Computed values

| Compound | Space group | Theory | Remark | Result |
|---|---|---|---|---|
| Li6Zn3N4 | P-3m1 | DFT (r2SCAN) | - | total magnetic moment 0.00 μB/formula unit |
| olivine-type MgCaGeO4 | - | hybrid DFT (HSE06) | - | total spin moment 0.00 μB per formula unit |
| Ru2Mg13Gd3Li2 | No. 47 | DFT (r2SCAN) | - | net moment 7.2 μB/formula unit |
| Ca2TlRbF6 | No. 225 | r2SCAN0 | - | total magnetic moment per formula unit 0.00 μB |
| tetragonal MnKF3 | No. 140 | DFT (PBEsol) | not the ground state | total spin moment 5.0 μB/formula unit |
| Ni6O7 | No. 164 | r2SCAN+U | - | net magnetic moment 0.00 μB per formula unit |
| YOBr | No. 129 | r2SCAN+rVV10 | - | total spin moment per formula unit 0.00 μB |
| Sc2MnAgC | P4/mmm | hybrid DFT (HSE06) | - | total magnetic moment per formula unit 0.00 μB |
| In4Ni4Co4Zr3Hf | No. 215 | BLYP | another spin order may be lower | net magnetic moment 3.31 μB per formula unit |
| HgRbO | No. 139 | DFT (r2SCAN) | - | total spin moment 0.00 μB per formula unit |
| FeMn7Ca6Sr2O24 | No. 38 | r2SCAN+U | - | net magnetic moment 7.2 μB per formula unit |
| GaSc6Bi17O36 | No. 1 | r2SCANh | - | magnetic moment 0.00 μB/formula unit |
| ZnSr2GeN | No. 11 | DFT (r2SCAN) | - | magnetic moment per formula unit 0.23 μB |
| Ta3La2KO11 | No. 150 | DFT (r2SCAN) | - | magnetic moment per formula unit 0.00 μB |
| VInO4 | No. 11 | DFT (r2SCAN) | - | net magnetic moment 0.00 μB per formula unit |
| PbPd3MgSe2 | No. 166 | DFT (r2SCAN) | - | net magnetic moment 0.00 μB per formula unit |